ScGa7N8 in Cm, V on Sc's site
functional: r2SCAN with HSE06 band edges
remark: further charges may be stable
unpaired-spin count for q = +2: 0.00
unpaired-spin count for q = +1: 1
unpaired-spin count for q = 0: 2

CaCu9In2 in R-3m
functional: r2SCAN meta-GGA
ρ × λ (worst axis): 18.4 ×10⁻¹⁶ Ω m²

MgN2Cl2 in C2/m
functional: r2SCAN+rVV10
mean atoms-in-molecules (AIM) basin volume for Mg: 5.4 Å^3
mean atoms-in-molecules (AIM) basin volume for N: 18.5 Å^3
mean atoms-in-molecules (AIM) basin volume for Cl: 30.8 Å^3

CoNiSi4 in R-3m
functional: r2SCAN meta-GGA
g(EF): 0.17 per eV per atom

ScRu3Al2 in Cmmm
functional: r2SCAN meta-GGA
orbital-resolved DOS at EF for Sc 3d (eV⁻¹ per Sc atom): 0.27
orbital-resolved DOS at EF for Ru 4d (eV⁻¹ per Ru atom): 1.29
orbital-resolved DOS at EF for Al 3p (eV⁻¹ per Al atom): 0.23

Cu3Au(111)/Ca-terminated CaZrO3(010) stack
functional: r2SCAN+rVV10 with HSE06 band edges
electron injection barrier: 2.22 eV

AgCuS in Pnma, Ag on Cu's site, in the growth that favours it most
functional: r2SCAN with HSE06 band edges
midgap formation energy: 0.24 eV

LaAuO in P4/nmm
functional: r2SCAN meta-GGA
min. optical phonon freq. at Γ (imag. as negative): 39.95 cm-1
mean phonon thermal conductivity κph at a temperature of 300 K: 2.183 W m-1 K-1
κL perpendicular to c at room temperature: 2.963 W m-1 K-1
c-axis κ_lat at room temperature: 0.623 W m-1 K-1
isotropic average of the lattice thermal conductivity tensor at room temperature in the absence of isotopic disorder: 2.189 W m-1 K-1

KGdHgS3 in Cmcm
functional: r2SCAN+rVV10
b-axis hole mass mh,b: 0.60 m0
hole effective mass along the a axis: 2.1 m0
hole eff. mass (c direction): 2.5 m0

RbInW2O8 in P-3m1
functional: r2SCAN meta-GGA
electron band mass: 5.90 m0

CoNi5 in P-62m, in the CoPd5 lattice
functional: r2SCAN meta-GGA
remark: doubtful: the result may have an error that comes from the set-up or the analysis; without LO-TO splitting
ω_max(Γ): 139 cm-1

PbSe2 in Pa-3
functional: r2SCAN+rVV10
mean phonon frequency ⟨ω⟩ for Pb atoms: 59 cm-1
mean phonon frequency ⟨ω⟩ for Se atoms: 116 cm-1

NiPt6Zn5 in Immm
functional: r2SCAN meta-GGA
mean atoms-in-molecules (AIM) basin volume for Ni: 10.3 Å^3
mean atoms-in-molecules (AIM) basin volume for Pt: 17.9 Å^3
mean atoms-in-molecules (AIM) basin volume for Zn: 10.0 Å^3

Rh2ZnGe in Fm-3m
functional: r2SCAN meta-GGA
remark: metallic, and in good metals electrons carry most of the heat
κel at room temperature from the Wiedemann–Franz relation: 50 W m-1 K-1
bulk-to-shear modulus ratio: 3.13
longitudinal speed of sound: 5.29 km s⁻¹
transverse elastic wave velocity vt: 2.50 km s⁻¹
vm: 2.82 km s⁻¹
Debye temperature: 353 K
lower limit of lattice thermal conductivity: 1.0 W m-1 K-1

As2SSe2 in R-3m
functional: DFT-LDA
atomic volume: 21.0 Å³ per atom

Mn3P in Cmcm, (001) surface, 3.4 Å film
functional: r2SCAN meta-GGA
remark: not the ground state
surface formation energy: 1.24 J/m2

antifluorite Be2C, N on the C site, in the growth regime where the defect forms most readily
functional: r2SCAN with HSE06 band edges
formation energy (charge +1, Fermi level at VBM): 0.19 eV
formation energy (charge 0, Fermi level at VBM): 2.09 eV

NaO2 in Pbca
functional: r2SCAN meta-GGA
average Bader charge of Na: 0.89 e
average Bader charge of O: -0.45 e

VIr3 in Pm-3m
functional: r2SCAN meta-GGA
stiffness matrix element C11: 582 GPa
stiffness matrix element C12: 233 GPa
stiffness matrix element C44: 285 GPa

YNi2PaO6 in P21/c
functional: r2SCAN+U shifted to the HSE06 gap
static refractive index n(0): 2.08
ε∞: 4.32
optical constant n at 589 nm: 2.13
birefringence Δn at long wavelengths: 0.073
589 nm birefringence: 0.076
Abbe coefficient: 28

Cu2Al2Te3Se in C2
functional: r2SCAN+rVV10
formation energy from the elements: -0.47 eV atom⁻¹

Y2CuInSe4 in Cmcm
functional: r2SCAN+rVV10
electron m* (∥ a): 0.28 m0
electron m* (∥ b): 0.79 m0
effective mass of electrons along the crystallographic c axis: 6.0 m0

SrAg4Au in F-43m
functional: r2SCAN meta-GGA
orbital-resolved DOS at EF for Sr 4d (eV⁻¹ per Sr atom): 0.50
orbital-resolved DOS at EF for Ag 4d (eV⁻¹ per Ag atom): 0.052
orbital-resolved DOS at EF for Au 5d (eV⁻¹ per Au atom): 0.031

Ba2Pt4In3Ge in P-4m2
functional: r2SCAN meta-GGA
ρ × λ (worst axis): 45.7 ×10⁻¹⁶ Ω m²

Sr2AgSbO6 in P21/c
functional: r2SCAN meta-GGA
antimony electric field gradient (Vzz): -16.8 ×10²¹ V/m²
EFG asymmetry parameter η at the Sb site: 0.10
magnitude of e²qQ/h at the Sb site: 221 MHz
highest pure quadrupole resonance frequency of antimony: 66.1 MHz

NbRu2Pd in P4/mmm
functional: r2SCAN meta-GGA
orbital-resolved DOS at EF for Nb 4d (eV⁻¹ per Nb atom): 0.41
orbital-resolved DOS at EF for Ru 4d (eV⁻¹ per Ru atom): 0.91
orbital-resolved DOS at EF for Pd 4d (eV⁻¹ per Pd atom): 0.20

Li4Tl3Sn in I4/mmm
functional: r2SCAN meta-GGA
real relative permittivity (n² − k²) at 633 nm: -26
imaginary permittivity ε″ at 633 nm: 6.6

NbPd6Al in P4/mmm
functional: r2SCAN meta-GGA
CIE L*: 84
CIE 1976 a* coordinate: -5
CIELAB b*: 1
C* (CIELAB color): 5

C2/c Y2MoO6(100) on Pmc21 AlGaN2(100) [wurtzite (11-20)]
functional: r2SCAN+rVV10
ideal work of separation: 2.97 J/m2
minimum interfacial distance: 1.75 angstrom
interfacial dipole energy: -0.58 eV

Cr2O2ClF in Pmm2
functional: r2SCAN+U+rVV10
fluorine 2p occupation number per atom: 5.6
occupied F 2p band centre relative to the VBM: -4.85 eV

YScPtAg in P4mm
functional: r2SCAN meta-GGA
mean atoms-in-molecules (AIM) basin volume for Y: 15.7 Å^3
mean atoms-in-molecules (AIM) basin volume for Sc: 11.1 Å^3
mean atoms-in-molecules (AIM) basin volume for Pt: 28.3 Å^3
mean atoms-in-molecules (AIM) basin volume for Ag: 27.3 Å^3

MgWO4 in C2/c
functional: r2SCAN meta-GGA
distance to the convex hull: 92 meV per atom
crystal binding energy relative to isolated atoms: 6.07 eV atom⁻¹
ρ: 6.62 g/cm^3
formation energy with SOC: -2.553 eV atom⁻¹
measured: MgWO4 (P2/c): density 6.89 g/cm³, formation enthalpy -1517 kJ/mol, or -2.6206 eV/atom (298 K)